{"formula": "Rb2KHg2F7", "sg": "I4/mmm, #139", "xc": "r²SCAN", "distance to the convex hull [meV per atom]": 28, "cohesive energy per atom [eV atom⁻¹]": 3.06, "density ρ [g/cm³]": 5.29, "DFT+SOC formation energy [eV atom⁻¹]": -2.266}
{"formula": "amorphous Zr56Hf44 oxide", "xc": "r2SCAN+rVV10", "remark": "a learned potential made the glass", "density ρ [g/cm³]": 7.278, "Young's modulus of elasticity [GPa]": 141.583, "average coordination number of the cations": 6.549, "bond length averaged over all bonds [Å]": 2.126, "E_form [eV atom⁻¹]": -3.682}
{"formula": "Ba3Sr7In4", "sg": "C2/m, #12", "xc": "r²SCAN", "shear modulus [GPa]": 8.0, "Young's modulus of elasticity [GPa]": 20.6, "Poisson's ratio ν": 0.29, "density ρ [g/cm³]": 3.98, "bulk modulus (K) [GPa]": 14.3, "universal anisotropy": 2.4}
{"formula": "Cu2HfSeS2", "sg": "C2/m", "case": "electrons", "xc": "r2SCAN + SOC", "remark": "The undoped crystal's own electrons and holes change the coefficient by 10 μV/K or more up to 10¹⁸ per cm³ at 900 K, and the second set's often at heavier doping and lower temperature too. Those values hang on the gap, and on giving electrons and holes the same relaxation time. r2SCAN usually makes a gap too narrow", "maximum PF/τ at 300 K [×10¹⁰ W/(m K² s)]": 7.8, "maximum PF/τ at 600 K [×10¹⁰ W/(m K² s)]": 18, "maximum PF/τ at 900 K [×10¹⁰ W/(m K² s)]": 24}
{"formula": "(10-10) Be2Ru surface", "sg": "P63/mmc, #194", "case": "d_slab = 7.5 Å", "xc": "GGA-PBEsol", "work function [eV]": 4.72}
{"formula": "CsCeHg2Br8", "sg": "P-1, #2", "xc": "r2SCAN+rVV10", "net magnetization [μB per atom]": 0.08}
{"formula": "TiWO2(PO4)2", "sg": "P4/n, #85", "xc": "r2SCAN+U+rVV10", "calculated direct gap Eg^dir [eV]": 3.51, "calculated band gap including spin-orbit coupling [eV]": 3.30}
{"formula": "TlMnCl3", "sg": "Pnma, #62", "xc": "r²SCAN", "shear modulus [GPa]": 14, "Young's modulus of elasticity [GPa]": 37}